DFT results

Q: What does GGA-PBEsol give for AlCu$_{2}$W (P4mm, tetragonal)?
A: The elastic constant C$_{13}$ is 161.4 GPa, the elastic constant C$_{33}$ is 200.8 GPa, the elastic constant C$_{44}$ is 131.4 GPa, the isotropically averaged Drude plasma energy is 5.058 eV, the ab-plane unscreened plasma frequency is 5.417 eV and the c-axis Drude plasma frequency is 4.248 eV.

Task: estimate the GGA-PBEsol result for AgMgO$_{4}$V (I-4, tetragonal).
Answer: elastic constant C$_{13}$ 40.39 GPa, elastic constant C$_{33}$ 65.18 GPa, elastic constant C$_{44}$ 17.55 GPa, Hill-averaged Poisson ratio 0.356, v$_{L}$ (polycrystal) 4.447 km s⁻¹ and transverse elastic wave velocity in the polycrystal 2.103 km s⁻¹

Task: estimate the HISS result for Br$_{6}$CsIn$_{2}$Y (R3, rhombohedral).
Answer: elastic constant C$_{13}$ 8.98 GPa, elastic constant C$_{33}$ 12.24 GPa, elastic constant C$_{44}$ 4.30 GPa, Hill-averaged Poisson ratio 0.424, v$_{L}$ (polycrystal) 1.959 km s⁻¹ and transverse elastic wave velocity in the polycrystal 0.712 km s⁻¹

Task: estimate the GGA-PBEsol result for La2PdCu (P4/mmm).
Answer: elastic constant C$_{13}$ 54.86 GPa, elastic constant C$_{33}$ 80.12 GPa, elastic constant C$_{44}$ 13.02 GPa, Hill-averaged Poisson ratio 0.398, v$_{L}$ (polycrystal) 3.264 km s⁻¹ and transverse elastic wave velocity in the polycrystal 1.344 km s⁻¹

Task: estimate the PBEsol+D3 result for Al$_{2}$GaP$_{2}$Sb (I-4m2, tetragonal).
Answer: elastic constant C$_{13}$ 58.07 GPa, elastic constant C$_{33}$ 112.7 GPa, elastic constant C$_{44}$ 48.70 GPa, Hill-averaged Poisson ratio 0.281, empirically estimated Vickers hardness 5.877 GPa and v$_{L}$ (polycrystal) 5.853 km s⁻¹

Q: What does HSE12s give for CuPbTi$_{2}$ (P4/mmm, tetragonal)?
A: The elastic constant C$_{13}$ is 95.96 GPa, the elastic constant C$_{33}$ is 170.3 GPa, the elastic constant C$_{44}$ is 87.22 GPa, the Hill-averaged Poisson ratio is 0.286, the v$_{L}$ (polycrystal) is 4.601 km s⁻¹ and the transverse elastic wave velocity in the polycrystal is 2.517 km s⁻¹.

Q: What does GGA-PBEsol give for BeAg2GeS4 (I-42m)?
A: The elastic constant C$_{13}$ is 64.20 GPa, the elastic constant C$_{33}$ is 123.6 GPa, the elastic constant C$_{44}$ is 34.41 GPa, the Hill-averaged Poisson ratio is 0.340, the v$_{L}$ (polycrystal) is 4.883 km s⁻¹ and the transverse elastic wave velocity in the polycrystal is 2.407 km s⁻¹.

Q: What does GGA-PBEsol give for scandium tantalate (I4$_{1}$md, tetragonal)?
A: The elastic constant C$_{13}$ is 136.9 GPa, the elastic constant C$_{33}$ is 429.4 GPa, the elastic constant C$_{44}$ is 96.56 GPa, the Hill-averaged Poisson ratio is 0.302, the v$_{L}$ (polycrystal) is 7.004 km s⁻¹ and the transverse elastic wave velocity in the polycrystal is 3.728 km s⁻¹.

Q: What does GGA-PBEsol give for NaS$_{2}$Sc (P-3m1, trigonal)?
A: The elastic constant C$_{13}$ is 21.24 GPa, the elastic constant C$_{33}$ is 102.8 GPa, the elastic constant C$_{44}$ is 24.58 GPa, the Hill-averaged Poisson ratio is 0.245, the v$_{L}$ (polycrystal) is 6.017 km s⁻¹ and the transverse elastic wave velocity in the polycrystal is 3.498 km s⁻¹.

Task: estimate the HSEsol result for Cl$_{2}$Fr$_{3}$H (P-3m1, trigonal).
Answer: elastic constant C$_{13}$ 9.57 GPa, elastic constant C$_{33}$ 18.24 GPa, elastic constant C$_{44}$ 9.99 GPa, Hill-averaged Poisson ratio 0.279, v$_{L}$ (polycrystal) 1.991 km s⁻¹ and transverse elastic wave velocity in the polycrystal 1.103 km s⁻¹

Q: What does GGA-PBEsol give for Mg$_{2}$Y (I4/mmm, tetragonal)?
A: The elastic constant C$_{13}$ is 36.92 GPa, the elastic constant C$_{33}$ is 50.48 GPa, the elastic constant C$_{44}$ is 41.67 GPa, the isotropically averaged Drude plasma energy is 4.782 eV, the ab-plane unscreened plasma frequency is 5.047 eV and the c-axis Drude plasma frequency is 4.200 eV.

Task: estimate the GGA-PBEsol result for AuPb (P6$_{3}$/mmc, hexagonal) (with the lattice vectors of AuSn).
Answer: elastic constant C$_{13}$ 99.59 GPa, elastic constant C$_{33}$ 182.1 GPa, elastic constant C$_{44}$ 42.29 GPa and Hill-averaged Poisson ratio 0.423

Q: What does GGA-PBEsol give for CaS$_{2}$Y (P4/mmm, tetragonal)?
A: The elastic constant C$_{13}$ is 21.58 GPa, the elastic constant C$_{33}$ is 201.5 GPa, the elastic constant C$_{44}$ is 37.56 GPa, the Hill-averaged Poisson ratio is 0.236, the v$_{L}$ (polycrystal) is 6.346 km s⁻¹ and the transverse elastic wave velocity in the polycrystal is 3.729 km s⁻¹.

Task: estimate the SG4 result for TiAg (P4/mmm).
Answer: elastic constant C$_{13}$ 102.5 GPa, elastic constant C$_{33}$ 191.6 GPa, elastic constant C$_{44}$ 77.53 GPa, Hill-averaged Poisson ratio 0.356, v$_{L}$ (polycrystal) 4.751 km s⁻¹ and transverse elastic wave velocity in the polycrystal 2.245 km s⁻¹

Task: estimate the GGA-PBEsol result for AgBa$_{2}$Si (R3m, rhombohedral).
Answer: elastic constant C$_{13}$ 3.35 GPa, elastic constant C$_{33}$ 21.13 GPa, elastic constant C$_{44}$ 1.67 GPa, isotropically averaged Drude plasma energy 1.861 eV, ab-plane unscreened plasma frequency 2.123 eV and c-axis Drude plasma frequency 1.172 eV

Task: estimate the LDA result for HgI$_{4}$Li$_{2}$ (P-42m, tetragonal).
Answer: elastic constant C$_{13}$ 15.52 GPa, elastic constant C$_{33}$ 23.29 GPa, elastic constant C$_{44}$ 9.24 GPa, Hill-averaged Poisson ratio 0.340, v$_{L}$ (polycrystal) 2.214 km s⁻¹ and transverse elastic wave velocity in the polycrystal 1.090 km s⁻¹

Q: What does GGA-PBEsol give for AsF$_{6}$Ir (R-3, rhombohedral)?
A: The elastic constant C$_{13}$ is 31.11 GPa, the elastic constant C$_{33}$ is 69.59 GPa, the elastic constant C$_{44}$ is 43.52 GPa, the Hill-averaged Poisson ratio is 0.208, the v$_{L}$ (polycrystal) is 3.185 km s⁻¹ and the transverse elastic wave velocity in the polycrystal is 1.933 km s⁻¹.

Q: What does LDA give for ordered LiNbSe$_{1.5}$S$_{0.5}$ (P3m1, trigonal)?
A: The elastic constant C$_{13}$ is 42.15 GPa, the elastic constant C$_{33}$ is 120.3 GPa, the elastic constant C$_{44}$ is 52.31 GPa, the Hill-averaged Poisson ratio is 0.216, the v$_{L}$ (polycrystal) is 5.182 km s⁻¹ and the transverse elastic wave velocity in the polycrystal is 3.119 km s⁻¹.

Task: estimate the HSE result for GeNbRu (P-6m2, hexagonal).
Answer: elastic constant C$_{13}$ 96.39 GPa, elastic constant C$_{33}$ 424.6 GPa, elastic constant C$_{44}$ 72.03 GPa, Hill-averaged Poisson ratio 0.315, v$_{L}$ (polycrystal) 6.142 km s⁻¹ and transverse elastic wave velocity in the polycrystal 3.193 km s⁻¹

Task: estimate the LDA result for Ag$_{2}$SrTe$_{2}$ (I4/mmm, tetragonal).
Answer: elastic constant C$_{13}$ 39.62 GPa, elastic constant C$_{33}$ 108.5 GPa, elastic constant C$_{44}$ 11.15 GPa, Hill-averaged Poisson ratio 0.352, v$_{L}$ (polycrystal) 3.385 km s⁻¹ and transverse elastic wave velocity in the polycrystal 1.616 km s⁻¹

Task: estimate the GGA-PBEsol result for TiCuAl2 (P4/mmm).
Answer: elastic constant C$_{13}$ 90.17 GPa, elastic constant C$_{33}$ 188.0 GPa, elastic constant C$_{44}$ 102.8 GPa, Hill-averaged Poisson ratio 0.236, v$_{L}$ (polycrystal) 6.964 km s⁻¹ and transverse elastic wave velocity in the polycrystal 4.094 km s⁻¹

Q: What does rVV10 give for F$_{2}$O$_{6}$Sb$_{2}$Zr (P-3m1, trigonal)?
A: The elastic constant C$_{13}$ is 29.86 GPa, the elastic constant C$_{33}$ is 21.46 GPa, the elastic constant C$_{44}$ is 22.54 GPa and the Hill-averaged Poisson ratio is 0.294.

Task: estimate the GGA-PBEsol result for CuNi$_{2}$Ta (I-4m2, tetragonal).
Answer: elastic constant C$_{13}$ 182.5 GPa, elastic constant C$_{33}$ 303.5 GPa, elastic constant C$_{44}$ 112.5 GPa, isotropically averaged Drude plasma energy 3.840 eV, ab-plane unscreened plasma frequency 4.508 eV and product of resistivity and electron mean free path, averaged over directions 9.868 10⁻¹⁶ Ω m²